Simulation summary

[r2SCAN meta-GGA] Hf4ZnGeC2 in P-6m2: volume = 16.1 Å³ per atom
[r2SCAN meta-GGA] In3IrNi2Y3 in P-62m: computed band gap = 0.00 eV
[r2SCAN meta-GGA] MgNbRh2 in Fm-3m, on the lattice of MgNbFe2 (remark: doubtful): density of states within about 0.2 eV of the Fermi level = 0.763 states/eV per atom, elastic constant C11 = 183.6 GPa, elastic constant C44 = 81.15 GPa
[r2SCAN meta-GGA] CuPt6Ni in P4/mmm: field gradient Vzz (Ni) = 6.31 ×10²¹ V/m², field gradient's asymmetry (Ni) = 0.00, quadrupole coupling size (Ni) = 24.7 MHz, highest NQR line (Ni) = 12.4 MHz
[r2SCAN meta-GGA] Sr2O2F2 (11-1) surface in C2/m, outermost layer F, subsurface O: outer atoms move out from slab middle (F) = -0.12 Å
[PET-OMat-S (machine-learned potential)] UCo4Sn in F-43m, +1.5% uniaxial strain along [111]: energy relative to the unstrained cell = 1.493 meV/atom, uniaxial stress, positive in tension = 2.291 GPa
[r2SCAN meta-GGA] RhRu6V5 in Immm: mean interband ε2 from 800 to 2500 nm = 57
[r2SCAN shifted to the HSE06 gap] CaFeAsF in P4/nmm: computed onset above band gap = 0.00 eV, onset of direct absorption at 10 per μm = 1.63 eV, direct absorption at 589 nm = 5.5 per μm, efficiency of an ideal solar cell 0.5 μm thick by direct absorption = 32.3 %
[r2SCAN meta-GGA] Ga7N6Sb in R3m: density of states within about 0.4 eV of the Fermi level = 0.082 states/eV per atom
[HSE06 hybrid DFT] Cu5CsSe3 (100) surface in Pmma, 19.8 Å film: surface ionization energy = 4.72 eV
[diffusion Monte Carlo on cohesion (with LDA's fixed nodes, against r2SCAN)] Li2CaI4 in C2/m: correction by diffusion Monte Carlo to the cohesive energy = 0.09 eV per atom
[SevenNet-0+D3(BJ) (machine-learned potential)] GaInSSe2 in Cc: formation energy = -0.59 eV per atom